Calculated properties

compound & symmetry & case & theory & computed E$_{g}$ [eV] \\
\hline
Pd$_{6}$HfGe$_{4}$ & P$\bar{6}$m2, No. 187 & - & HISS & 0.00 \\
BaSrAuI & R3m, No. 160 & - & r2SCAN+rVV10 & 0.11 \\
Sc$_{2}$InGaN$_{4}$ & Pm, No. 6 & - & HSE06 & 2.55 \\
Ba$_{4}$N$_{2}$HI & R$\bar{3}$m, No. 166 & constrained to the Ba$_{4}$N$_{2}$HBr lattice & DSH & 2.57 \\
LuTaO$_{4}$ & I4$_{1}$/a, No. 88 & - & PBEsol & 4.23 \\
LiAgSn$_{2}$Se$_{4}$ & Fmm2, No. 42 & - & HSE06 & 0.00 \\
Co$_{2}$RhIr & P4mm, No. 99 & - & HSE06 & 0.00 \\
La$_{2}$NiPdSb$_{2}$ & P$\bar{6}$m2, No. 187 & - & r2SCAN & 0.00 \\
α-Na$_{2}$B$_{4}$O$_{7}$ & - & - & vdW-DF2 & 4.23 \\
CrRh$_{3}$Zn$_{2}$ & Cmmm, No. 65 & - & r2SCAN & 0.00 \\
NaTl$_{3}$Br$_{4}$ & Cmmm, No. 65 & uniaxially strained by +3% along [010], zero transverse strain & r2SCAN0+SOC & 3.37 \\
BaCaO2 & Pnma & - & HSE06 & 4.27 \\
C$_{4}$H$_{5}$F$_{3}$O$_{3}$ & P$\bar{1}$, No. 2 & - & rMS-RPBEl & 5.45 \\
MoNbAs$_{3}$ & C2/m, No. 12 & under biaxial strain of -2.4% in the (100) plane & HSE06 & 0.00 \\
NaYW$_{2}$O$_{8}$ & I$\bar{4}$, No. 82 & constrained to the NaBiW$_{2}$O$_{8}$ lattice & r2SCAN0 & 6.61 \\
HfZrNb4 & F-43m & - & r2SCAN & 0.00 \\